DFT results

r2SCAN meta-GGA run on MgAu2Ga3 [Immm] finished: hull distance = 47 meV atom⁻¹, atomisation energy per atom = 3.13 eV per atom, D(EF) = 0.26 per eV per atom, bare Sommerfeld coefficient = 3.60 mJ/(mol K²), density ρ = 9.55 g/cc, ΔEf with SOC = -0.308 eV per atom